First-principles data

DD-r2SCANH with spin-orbit coupling run on orthorhombic Zn3HgTe4 [#31] finished: E_g^dir − E_g (DD-r2SCANH) = 0.00 eV
DD-r2SCANH with spin-orbit coupling run on tetragonal Ba5As2O2 [#123] finished: E_g^dir − E_g (DD-r2SCANH) = 0.00 eV
DD-r2SCANH with spin-orbit coupling run on monoclinic Cs5Ge2TeS6 [#12] finished: E_g^dir − E_g (DD-r2SCANH) = 0.25 eV
DD-r2SCANH with spin-orbit coupling run on rhombohedral ThLuO3F [#166] finished: E_g^dir − E_g (DD-r2SCANH) = 0.09 eV
DD-r2SCANH with spin-orbit coupling run on epsilon-In2S3 finished: E_g^dir − E_g (DD-r2SCANH) = 0.23 eV
DD-r2SCANH with spin-orbit coupling run on monoclinic C6Te2F12 [#14] finished: E_g^dir − E_g (DD-r2SCANH) = 0.03 eV
DD-r2SCANH with spin-orbit coupling run on monoclinic ZrPbTl2S4 [#15] finished: E_g^dir − E_g (DD-r2SCANH) = 0.91 eV
DD-r2SCANH with spin-orbit coupling run on tetragonal Y2Ge2O7 finished: E_g^dir − E_g (DD-r2SCANH) = 0.00 eV